{"formula": "Pt2RuLa6", "sg": "P2_1/c, No. 14", "xc": "r2SCAN", "nearest neighbours (La–Ru) [Å]": 2.75, "nearest neighbours (La–Pt) [Å]": 2.95}
{"formula": "Sn2Au3", "sg": "P-3m1, No. 164", "xc": "r2SCAN", "nearest neighbours (Au–Sn) [Å]": 2.73, "nearest neighbours (Au–Au) [Å]": 2.97}
{"formula": "TaLiNa2Se4", "sg": "P-42m, No. 111", "xc": "r2SCAN+rVV10", "nearest neighbours (Ta–Se) [Å]": 2.40, "nearest neighbours (Li–Se) [Å]": 2.58, "nearest neighbours (Na–Se) [Å]": 2.92}
{"formula": "cerium tritelluride (CeTe3)", "sg": "Cmcm, No. 63", "xc": "r2SCAN+rVV10", "nearest neighbours (Te–Te) [Å]": 3.11, "nearest neighbours (Ce–Te) [Å]": 3.24}
{"formula": "HfYGe4", "sg": "Amm2, No. 38", "xc": "r2SCAN", "nearest neighbours (Ge–Ge) [Å]": 2.52, "nearest neighbours (Hf–Ge) [Å]": 2.80, "nearest neighbours (Y–Ge) [Å]": 2.92}
{"formula": "Np2ULi3S6", "sg": "C2/m, No. 12", "xc": "r2SCAN", "nearest neighbours (Li–S) [Å]": 2.77, "nearest neighbours (U–S) [Å]": 2.80, "nearest neighbours (Np–S) [Å]": 2.81}
{"formula": "SrNa10Si12", "sg": "I-43m, No. 217", "xc": "r2SCAN", "nearest neighbours (Si–Si) [Å]": 2.50, "nearest neighbours (Sr–Si) [Å]": 2.96, "nearest neighbours (Na–Si) [Å]": 3.08}
{"formula": "Sn2PtFeTa2", "sg": "I-42d, No. 122", "xc": "r2SCAN", "nearest neighbours (Ta–Fe) [Å]": 2.58, "nearest neighbours (Fe–Sn) [Å]": 2.59, "nearest neighbours (Pt–Sn) [Å]": 2.69}
{"formula": "C5H8O3S2", "sg": "P2_1/c, No. 14", "xc": "r2SCAN+rVV10", "nearest neighbours (H–O) [Å]": 1.02, "nearest neighbours (C–H) [Å]": 1.09, "nearest neighbours (C–O) [Å]": 1.23, "nearest neighbours (C–S) [Å]": 1.64}
{"formula": "Ga4Pd3RhY2", "sg": "P-4m2, No. 115", "xc": "r2SCAN", "nearest neighbours (Pd–Ga) [Å]": 2.44, "nearest neighbours (Rh–Ga) [Å]": 2.48, "nearest neighbours (Y–Pd) [Å]": 3.19}
{"formula": "Sc4OsCu2Ga", "sg": "R-3m", "xc": "r2SCAN", "nearest neighbours (Sc–Os) [Å]": 2.73, "nearest neighbours (Sc–Cu) [Å]": 2.76, "nearest neighbours (Sc–Ga) [Å]": 2.85}
{"formula": "Zn2Mg5", "sg": "C2/c, No. 15", "xc": "r2SCAN", "nearest neighbours (Mg–Zn) [Å]": 2.73}
{"formula": "SBr3AsF6", "sg": "P2_1/c, No. 14", "xc": "r2SCAN+rVV10", "nearest neighbours (As–F) [Å]": 1.73, "nearest neighbours (S–Br) [Å]": 2.16}
{"formula": "Pb2LiNaCl6", "sg": "R3, No. 146", "xc": "r2SCAN+rVV10", "nearest neighbours (Li–Cl) [Å]": 2.52, "nearest neighbours (Na–Cl) [Å]": 2.67, "nearest neighbours (Pb–Cl) [Å]": 2.86}
{"formula": "CaGa2Al2", "sg": "P4/nmm", "xc": "r2SCAN", "nearest neighbours (Ga–Al) [Å]": 2.48, "nearest neighbours (Ca–Al) [Å]": 3.28}
{"formula": "InZn3K4F12", "sg": "Im-3m, No. 229", "xc": "r2SCAN", "nearest neighbours (Zn–F) [Å]": 1.98, "nearest neighbours (In–F) [Å]": 2.19, "nearest neighbours (K–F) [Å]": 2.94}
{"formula": "Ti3CAs", "sg": "Cmcm, No. 63", "xc": "r2SCAN", "nearest neighbours (Ti–C) [Å]": 2.11, "nearest neighbours (Ti–As) [Å]": 2.57}
{"formula": "In2TaTi3", "sg": "P4/mmm, No. 123", "xc": "r2SCAN", "nearest neighbours (Ti–Ta) [Å]": 2.79, "nearest neighbours (Ti–In) [Å]": 2.93}
{"formula": "CaMg2SbAs", "sg": "P3m1", "xc": "r2SCAN+rVV10", "nearest neighbours (Mg–As) [Å]": 2.70, "nearest neighbours (Mg–Sb) [Å]": 2.78, "nearest neighbours (Ca–As) [Å]": 3.13}
{"formula": "Al2SrSb2O7", "sg": "R32, No. 155", "xc": "r2SCAN", "nearest neighbours (Al–O) [Å]": 1.72, "nearest neighbours (Sb–O) [Å]": 1.96, "nearest neighbours (Sr–O) [Å]": 2.60}
{"formula": "indium metal (In)", "sg": "I4_1/acd, No. 142", "xc": "r2SCAN", "nearest neighbours (In–In) [Å]": 3.04}
{"formula": "Sr2PdSi", "sg": "Amm2", "xc": "r2SCAN", "nearest neighbours (Pd–Si) [Å]": 2.42, "nearest neighbours (Sr–Si) [Å]": 3.13, "nearest neighbours (Sr–Pd) [Å]": 3.14}
{"formula": "Ti8C2N", "sg": "C2/m, No. 12", "xc": "r2SCAN", "nearest neighbours (Ti–C) [Å]": 2.03, "nearest neighbours (Ti–N) [Å]": 2.04}
{"formula": "CaIr4Zn8", "sg": "I4/mmm", "xc": "r2SCAN", "nearest neighbours (Ir–Zn) [Å]": 2.56, "nearest neighbours (Ca–Zn) [Å]": 2.79}